BiZnBaF (No. 129) / r2SCAN+rVV10 / onset of interband transitions 1.84 eV / solar absorptivity of the opaque material 64 % / T_vis of a 10 nm film 32 % / width of the hyperbolic region 0.08 eV / absorptive part ε2 of the interband dielectric function averaged from 800 to 2500 nm 0.15
Fe4ZrP12 (No. 204) / r2SCAN / onset of interband transitions 0.70 eV / solar absorptivity of the opaque material 52 % / T_vis of a 10 nm film 25 % / absorptive part ε2 of the interband dielectric function averaged from 800 to 2500 nm 15
Sr3Mg2As4 (C2/m) / r2SCAN+rVV10 / onset of interband transitions 1.43 eV / solar absorptivity of the opaque material 72 % / T_vis of a 10 nm film 61 % / width of the hyperbolic region 0.00 eV / absorptive part ε2 of the interband dielectric function averaged from 800 to 2500 nm 0.73
ZnCuP (No. 5) / r2SCAN / onset of interband transitions 1.19 eV / solar absorptivity of the opaque material 56 % / T_vis of a 10 nm film 24 % / width of the hyperbolic region 0.00 eV / absorptive part ε2 of the interband dielectric function averaged from 800 to 2500 nm 1.1